We ran r2SCAN+rVV10 on melt-quenched amorphous (In2O3)0.471(ZnO)0.529 (remark: a learned potential made the glass) and found that its minimum thermal conductivity at 300 K (Cahill-Pohl model) is 0.89 W/m-K, its Cahill-Pohl minimum thermal conductivity at high temperature is 0.99 W/m-K, its vL is 4.95 km s⁻¹ and its vT is 2.40 km s⁻¹. We ran r2SCAN+rVV10 on melt-quenched amorphous Hf0.6La0.4O0.79N0.673 (remark: a learned potential made the glass) and found that its minimum thermal conductivity at 300 K (Cahill-Pohl model) is 0.73 W/m-K, its Cahill-Pohl minimum thermal conductivity at high temperature is 0.79 W/m-K, its vL is 4.33 km s⁻¹ and its vT is 2.21 km s⁻¹. When amorphous Si40Ge28W24Ti8 oxide is calculated with r2SCAN+rVV10 (remark: a learned potential made the glass), the minimum thermal conductivity at 300 K (Cahill-Pohl model) is 0.68 W/m-K, the Cahill-Pohl minimum thermal conductivity at high temperature is 0.72 W/m-K, the vL is 3.78 km s⁻¹ and the vT is 2.24 km s⁻¹. When melt-quenched amorphous Hf0.89Al0.11O0.912N0.688 is calculated with r2SCAN+rVV10 (remark: a learned potential made the glass), the minimum thermal conductivity at 300 K (Cahill-Pohl model) is 0.95 W/m-K, the Cahill-Pohl minimum thermal conductivity at high temperature is 1.1 W/m-K, the vL is 5.03 km s⁻¹ and the vT is 2.66 km s⁻¹. When melt-quenched amorphous Si17B74O9 (2.063 g/cc) is calculated with r2SCAN+rVV10 (remark: a learned potential made the glass), the minimum thermal conductivity at 300 K (Cahill-Pohl model) is 1.5 W/m-K, the Cahill-Pohl minimum thermal conductivity at high temperature is 2.3 W/m-K, the vL is 9.37 km s⁻¹ and the vT is 5.69 km s⁻¹. When amorphous Ge5Te66Se29 is calculated with r2SCAN+rVV10 (remark: a learned potential made the glass; its conductivities tend to be high), the minimum thermal conductivity at 300 K (Cahill-Pohl model) is 0.23 W/m-K, the Cahill-Pohl minimum thermal conductivity at high temperature is 0.23 W/m-K, the vL is 2.14 km s⁻¹ and the vT is 1.14 km s⁻¹. When melt-quenched amorphous 65ZrO2·35TiO2 is calculated with r2SCAN+rVV10 (remark: a learned potential made the glass), the minimum thermal conductivity at 300 K (Cahill-Pohl model) is 1.1 W/m-K, the Cahill-Pohl minimum thermal conductivity at high temperature is 1.3 W/m-K, the vL is 6.12 km s⁻¹ and the vT is 3.22 km s⁻¹. We ran r2SCAN+rVV10 on melt-quenched amorphous 34.2Ta2O5·45.6SiO2·20.1HfO2 (remark: a learned potential made the glass) and found that its minimum thermal conductivity at 300 K (Cahill-Pohl model) is 0.76 W/m-K, its Cahill-Pohl minimum thermal conductivity at high temperature is 0.82 W/m-K, its vL is 4.14 km s⁻¹ and its vT is 2.23 km s⁻¹. When melt-quenched amorphous 87.6SiO2·6.7P2O5·5.6La2O3 is calculated with r2SCAN+rVV10 (remark: a learned potential made the glass), the minimum thermal conductivity at 300 K (Cahill-Pohl model) is 0.93 W/m-K, the Cahill-Pohl minimum thermal conductivity at high temperature is 1.0 W/m-K, the vL is 5.14 km s⁻¹ and the vT is 3.08 km s⁻¹. When melt-quenched amorphous In11Si21Te68 is calculated with r2SCAN+rVV10 (remark: a learned potential made the glass; its conductivities tend to be high), the minimum thermal conductivity at 300 K (Cahill-Pohl model) is 0.24 W/m-K, the Cahill-Pohl minimum thermal conductivity at high temperature is 0.24 W/m-K, the vL is 2.25 km s⁻¹ and the vT is 1.25 km s⁻¹. When melt-quenched amorphous 60Ga2O3·40GeO2 is calculated with r2SCAN+rVV10 (remark: a learned potential made the glass), the minimum thermal conductivity at 300 K (Cahill-Pohl model) is 1.0 W/m-K, the Cahill-Pohl minimum thermal conductivity at high temperature is 1.2 W/m-K, the vL is 5.36 km s⁻¹ and the vT is 2.86 km s⁻¹. We ran r2SCAN+rVV10 on amorphous Sn40In28Al25Ga7 oxide (remark: a learned potential made the glass) and found that its minimum thermal conductivity at 300 K (Cahill-Pohl model) is 1.0 W/m-K, its Cahill-Pohl minimum thermal conductivity at high temperature is 1.2 W/m-K, its vL is 5.67 km s⁻¹ and its vT is 2.94 km s⁻¹. When melt-quenched amorphous 32.5Sc2O3·39.7ZrO2·27.8HfO2 is calculated with r2SCAN+rVV10 (remark: a learned potential made the glass), the minimum thermal conductivity at 300 K (Cahill-Pohl model) is 1.1 W/m-K, the Cahill-Pohl minimum thermal conductivity at high temperature is 1.2 W/m-K, the vL is 5.81 km s⁻¹ and the vT is 3.00 km s⁻¹. When melt-quenched amorphous B28C65H7 (at.%, 3.063 g/cc) is calculated with r2SCAN+rVV10 (remark: a learned potential made the glass; the glass is under strong stress), the minimum thermal conductivity at 300 K (Cahill-Pohl model) is 1.9 W/m-K, the Cahill-Pohl minimum thermal conductivity at high temperature is 5.8 W/m-K, the vL is 15.3 km s⁻¹ and the vT is 9.24 km s⁻¹. When melt-quenched amorphous 57.5TiO2·14.9Ta2O5·27.6ZrO2 is calculated with r2SCAN+rVV10 (remark: a learned potential made the glass), the minimum thermal conductivity at 300 K (Cahill-Pohl model) is 1.0 W/m-K, the Cahill-Pohl minimum thermal conductivity at high temperature is 1.2 W/m-K, the vL is 5.54 km s⁻¹ and the vT is 2.88 km s⁻¹. When melt-quenched amorphous 67.2Al2O3·27.6HfO2·5.2Ta2O5 is calculated with r2SCAN+rVV10 (remark: a learned potential made the glass), the minimum thermal conductivity at 300 K (Cahill-Pohl model) is 1.2 W/m-K, the Cahill-Pohl minimum thermal conductivity at high temperature is 1.5 W/m-K, the vL is 6.45 km s⁻¹ and the vT is 3.48 km s⁻¹. When melt-quenched amorphous As15S85 is calculated with r2SCAN+rVV10 (remark: a learned potential made the glass; its conductivities tend to be high), the minimum thermal conductivity at 300 K (Cahill-Pohl model) is 0.30 W/m-K, the Cahill-Pohl minimum thermal conductivity at high temperature is 0.30 W/m-K, the vL is 2.41 km s⁻¹ and the vT is 1.27 km s⁻¹. We ran r2SCAN+rVV10 on melt-quenched amorphous As31Te17Se52 (remark: a learned potential made the glass; its conductivities tend to be high) and found that its minimum thermal conductivity at 300 K (Cahill-Pohl model) is 0.25 W/m-K, its Cahill-Pohl minimum thermal conductivity at high temperature is 0.25 W/m-K, its vL is 2.14 km s⁻¹ and its vT is 1.13 km s⁻¹. When melt-quenched amorphous 56SiO2·25GeO2·12ZnO·7TiO2 is calculated with r2SCAN+rVV10 (remark: a learned potential made the glass), the minimum thermal conductivity at 300 K (Cahill-Pohl model) is 0.84 W/m-K, the Cahill-Pohl minimum thermal conductivity at high temperature is 0.92 W/m-K, the vL is 4.58 km s⁻¹ and the vT is 2.77 km s⁻¹. We ran r2SCAN+rVV10 on melt-quenched amorphous Si0.95Al0.05O1.136N0.559 (remark: a learned potential made the glass) and found that its minimum thermal conductivity at 300 K (Cahill-Pohl model) is 1.3 W/m-K, its Cahill-Pohl minimum thermal conductivity at high temperature is 1.6 W/m-K, its vL is 7.49 km s⁻¹ and its vT is 4.39 km s⁻¹. When amorphous Se is calculated with r2SCAN+rVV10 (remark: a learned potential made the glass; its conductivities tend to be high), the minimum thermal conductivity at 300 K (Cahill-Pohl model) is 0.22 W/m-K, the Cahill-Pohl minimum thermal conductivity at high temperature is 0.22 W/m-K, the vL is 1.93 km s⁻¹ and the vT is 1.01 km s⁻¹. When melt-quenched amorphous Ge28Si6Sb7Te59 is calculated with r2SCAN+rVV10 (remark: a learned potential made the glass; its conductivities tend to be high), the minimum thermal conductivity at 300 K (Cahill-Pohl model) is 0.26 W/m-K, the Cahill-Pohl minimum thermal conductivity at high temperature is 0.27 W/m-K, the vL is 2.36 km s⁻¹ and the vT is 1.29 km s⁻¹. When melt-quenched amorphous (Y2O3)0.86(La2O3)0.08(Al2O3)0.06 is calculated with r2SCAN+rVV10 (remark: a learned potential made the glass), the minimum thermal conductivity at 300 K (Cahill-Pohl model) is 0.94 W/m-K, the Cahill-Pohl minimum thermal conductivity at high temperature is 1.1 W/m-K, the vL is 5.54 km s⁻¹ and the vT is 2.92 km s⁻¹. When melt-quenched amorphous 76.1HfO2·8.7Ta2O5·15.2SiO2 is calculated with r2SCAN+rVV10 (remark: a learned potential made the glass), the minimum thermal conductivity at 300 K (Cahill-Pohl model) is 0.92 W/m-K, the Cahill-Pohl minimum thermal conductivity at high temperature is 1.0 W/m-K, the vL is 4.74 km s⁻¹ and the vT is 2.56 km s⁻¹. When amorphous Hf76La19Si5 oxide is calculated with r2SCAN+rVV10 (remark: a learned potential made the glass), the minimum thermal conductivity at 300 K (Cahill-Pohl model) is 0.87 W/m-K, the Cahill-Pohl minimum thermal conductivity at high temperature is 0.96 W/m-K, the vL is 4.70 km s⁻¹ and the vT is 2.38 km s⁻¹. We ran r2SCAN+rVV10 on melt-quenched amorphous B50C50 (2.099 g/cc) (remark: a learned potential made the glass) and found that its minimum thermal conductivity at 300 K (Cahill-Pohl model) is 1.8 W/m-K, its Cahill-Pohl minimum thermal conductivity at high temperature is 3.2 W/m-K, its vL is 11.7 km s⁻¹ and its vT is 6.61 km s⁻¹. When melt-quenched amorphous Ge48Te29Se23 is calculated with r2SCAN+rVV10 (remark: a learned potential made the glass; its conductivities tend to be high), the minimum thermal conductivity at 300 K (Cahill-Pohl model) is 0.33 W/m-K, the Cahill-Pohl minimum thermal conductivity at high temperature is 0.34 W/m-K, the vL is 2.66 km s⁻¹ and the vT is 1.49 km s⁻¹. When melt-quenched amorphous B20C12N18H50 (at.%, 1.810 g/cc) is calculated with r2SCAN+rVV10 (remark: a learned potential made the glass; the glass is under strong stress), the minimum thermal conductivity at 300 K (Cahill-Pohl model) is 1.9 W/m-K, the Cahill-Pohl minimum thermal conductivity at high temperature is 3.2 W/m-K, the vL is 9.27 km s⁻¹ and the vT is 4.84 km s⁻¹. We ran r2SCAN+rVV10 on amorphous As40Ge10Te50 (remark: a learned potential made the glass; its conductivities tend to be high) and found that its minimum thermal conductivity at 300 K (Cahill-Pohl model) is 0.26 W/m-K, its Cahill-Pohl minimum thermal conductivity at high temperature is 0.26 W/m-K, its vL is 2.29 km s⁻¹ and its vT is 1.22 km s⁻¹. We ran r2SCAN+rVV10 on amorphous Si92La8 oxynitride with 65% N (remark: a learned potential made the glass) and found that its minimum thermal conductivity at 300 K (Cahill-Pohl model) is 1.4 W/m-K, its Cahill-Pohl minimum thermal conductivity at high temperature is 1.8 W/m-K, its vL is 8.14 km s⁻¹ and its vT is 4.62 km s⁻¹. When melt-quenched amorphous 87SiO2·10.2Y2O3·2.8B2O3 is calculated with r2SCAN+rVV10 (remark: a learned potential made the glass), the minimum thermal conductivity at 300 K (Cahill-Pohl model) is 0.96 W/m-K, the Cahill-Pohl minimum thermal conductivity at high temperature is 1.1 W/m-K, the vL is 5.17 km s⁻¹ and the vT is 3.02 km s⁻¹. We ran r2SCAN+rVV10 on amorphous Ti51Nb32Ta17 oxide (remark: a learned potential made the glass) and found that its minimum thermal conductivity at 300 K (Cahill-Pohl model) is 1.0 W/m-K, its Cahill-Pohl minimum thermal conductivity at high temperature is 1.1 W/m-K, its vL is 5.35 km s⁻¹ and its vT is 2.86 km s⁻¹.